Mg4ZrPt5 (P4/mmm) | r2SCAN | energy above the convex hull: 42 meV atom⁻¹ | cohesive energy per atom: 5.02 eV/atom | DOS at the Fermi level: 0.35 per eV per atom | Sommerfeld constant without mass enhancement: 8.3 mJ/(mol K²) | crystal density: 12.07 g/cm³ | formation energy E_f calculated with spin–orbit coupling (SOC): -0.894 eV/atom
ThAl3 (P63/mmc) | r2SCAN | energy above the convex hull: 0.0 meV atom⁻¹ | cohesive energy per atom: 4.61 eV/atom | DOS at the Fermi level: 0.55 per eV per atom | Sommerfeld constant without mass enhancement: 5.20 mJ/(mol K²) | crystal density: 6.12 g/cm³ | formation energy E_f calculated with spin–orbit coupling (SOC): -0.432 eV/atom [expt.: density 6.14 g/cm³ (hexagonal, powder, experimental density; X-ray density is identical), formation enthalpy -26.7 kcal/mol (298 K)]